First-principles data

formula  symmetry  method  remark  result
CaAg2  Imma  r²SCAN  -  cell volume V (Z = 4) 276.1 Å³
PdNi₃  P4/mmm  PW91  -  cell volume (Z = 1) 48.48 Å³
In2Si2O7  C2/m  PET-MAD-S 1.6 (machine-learned potential)  -  volume of the conventional unit cell 263.7 Å³; number of atoms in the cell 22
Li₃UF₆  Cmcm  r2SCAN+U  -  volume of the unit cell (Z = 4) 422.8 Å³; volume per atom 10.57 Å³
C₂₀H₃₂O₂Si₄  P-1  r2SCAN+rVV10  -  conventional cell volume (58 atoms) 551.0 Å³
Ti₂WMoS₈  Pmm2  PBE+D3(BJ)  -  unit cell volume 212.5 Å³; number of atoms in the cell 12; volume per atom 17.71 Å³
Bi₂MnTe₄  R-3m  revPBE+D3  D3 may have made this false  volume of the unit cell (hexagonal axes, 21 atoms) 623.3 Å³
diamond-cubic Ge  Fd-3m  GFN1-xTB (tight binding)  -  cell volume (8 atoms) 195.1 Å³